Computed values

orthorhombic ZnSiN2 [Pna21, orthorhombic] by HSE06 → unit cell volume (16 atoms) 164.6 Å³
Mg2Sb3(BF4)4F9 [P3, trigonal] by r²SCAN+rVV10 → volume of the conventional unit cell (Z = 1) 429.1 Å³, volume per atom 12.62 Å³
LiNbO3-type MgTiO3 [R3c] by LDA → cell volume (hexagonal axes) 295.5 Å³, number of atoms in the cell 30, volume per atom 9.851 Å³
Si3N [Cmmm, orthorhombic] by rev-vdW-DF2 → unit-cell volume 522.4 Å³, number of atoms in the cell 16